First-principles data

Crystal & Symmetry & Method & Result \\
\hline
Ba3Ru2O9 & R-3m & r²SCAN & conventional cell volume (hexagonal axes) 577.9 Å³; number of formula units Z 3 \\
aluminum titanium oxide AlTiO3 & P-1 & r2SCAN+U & volume of the unit cell 96.40 Å³; number of atoms in the cell 10 \\
K$_{3}$Nb$_{2}$AsSe$_{11}$ & Cc & HSE06 & conventional cell volume (68 atoms) 1980 Å³ \\
CoPtPd$_{2}$ & I-4m2 & EAM (force field) & unit cell volume (Z = 2) 110.6 Å³ \\
GaBNP & P3m1 & rev-vdW-DF2 & unit-cell volume 53.25 Å³; number of formula units Z 1; volume per atom 13.31 Å³ \\
Zn3CdAl4As4O4 & P1 & HSE06 & unit cell volume 273.5 Å³; number of atoms in the cell 16 \\
YAlCO & P6$_{3}$mc & r²SCAN & cell volume (8 atoms) 107.0 Å³ \\
Sc2C & Pnnm & r²SCAN & unit cell volume (6 atoms) 101.9 Å³ \\